Simulation summary

crystal & symmetry & system & functional & remark & result \\
\hline
CeCd$_{11}$ & Pm$\bar{3}$m & - & r2SCAN meta-GGA & - & formation energy from the elements -0.2 eV per atom \\
Mg$_{2}$ZnO$_{3}$ & P$\bar{3}$m1 & at 600 kelvin & r2SCAN meta-GGA & - & phononic part of the thermal conductivity for heat flow along the crystallographic a axis 7.0 W/mK; κ$_{L}$ along b 7.0 W/mK; LTC along the c-axis 4.3 W/mK \\
ZnS & P6$_{3}$mc & - & r2SCAN meta-GGA & - & Fröhlich polaron constant α of conduction electrons 0.525; binding energy of the electron polaron 22 meV; effective mass of the electron polaron 0.21 m0 \\
La3Mg2Au3Sn & Amm2 & - & r2SCAN meta-GGA & metallic, and in good metals electrons carry most of the heat & K/G 2.49; longitudinal sound velocity 3.48 km s⁻¹; shear wave velocity 1.78 km s⁻¹; average sound velocity 1.99 km s⁻¹; characteristic Debye temperature Θ 202 K; minimum lattice thermal conductivity 0.45 W/mK \\